Simulation summary

- Sr4Mg3Al5 (P63/mmc): DFT (r2SCAN) mean Bader charge (Sr) 1.21 e, mean Bader charge (Mg) -0.20 e, mean Bader charge (Al) -0.85 e
- SrMg11Cu (C2/m): DFT (r2SCAN) width of hyperbolic range 0.00 eV, mean interband ε2 from 800 to 2500 nm 58
- Zr2Ni2Si3 (Cmcm): DFT (r2SCAN) permittivity at 633 nm (ε1) 3.7, permittivity at 633 nm (ε2) 23
- Sr2Au2Ga3 (C2/m): DFT (r2SCAN) states at the Fermi level per eV per atom of its element (Sr 4d) 0.34, states at the Fermi level per eV per atom of its element (Au 5d) 0.062, states at the Fermi level per eV per atom of its element (Ga 4s) 0.035, states at the Fermi level per eV per atom of its element (Ga 4p) 0.35
- antifluorite Na2Te(111) with a trigonal TiSe2(0001) overlayer: r2SCAN+rVV10 shortest distance across 2.90 Å, interface dipole 1.14 eV
- tetragonal ZnSnAs2(110) with a cubic CdSe(110) overlayer: r2SCAN+rVV10 work of separation 1.21 J/m², shortest distance across 2.46 Å, interface dipole 0.10 eV
- orthorhombic Mg4Sn3 (Immm), at p = 2 GPa: DFT (r2SCAN) density 4.797 g/cm³, mean distance to the nearest neighbour 3.090 Å, change in volume -3.701 %
- orthorhombic Na3Cd2In9 (Immm): r2SCAN+rVV10 energy of formation -0.15 eV/atom
- tetragonal ZrVSn (P4/nmm): DFT (r2SCAN) largest spin moment within a sphere 1.71 μB
- tetragonal Ti4IrAg (P4/mmm), at p = 4 GPa: hybrid DFT (HSE06) density of states within about 0.2 eV of the Fermi level 0.342 states/eV per atom
- rhombohedral Pt2AgB (R3m): DFT (PBEsol) lowest optical phonon at the zone centre (negative if imaginary) 69.40 cm⁻¹
- LaCuAuSi2 (I-4m2): DFT (r2SCAN) colour CIELAB (L*) 74, colour CIELAB (a*) -1, colour CIELAB (b*) -3, colour CIELAB (C*) 3
- monoclinic Sc5NbN4 (C2/m): DFT (r2SCAN) product of λ and the phonons' mean square energy in r2SCAN, with any correction for spin-orbit coupling 409 meV², logarithmic mean energy of the phonons that couple in r2SCAN, with any correction for spin-orbit coupling 28.2 meV
- rhombohedral RbLaSe2(10-14) with a rock-salt ErAs(100) overlayer: r2SCAN+rVV10 (remark: this method failed a lab check: work of separation) work of separation 0.59 J/m²
- trigonal BaMgPd2Ga2 (P-3m1): DFT (r2SCAN) permittivity at 633 nm (ε1) -3.5, permittivity at 633 nm (ε2) 16
- trigonal Cs6OPo2 (P-3m1): MS-B86bl energy of formation -0.90 eV/atom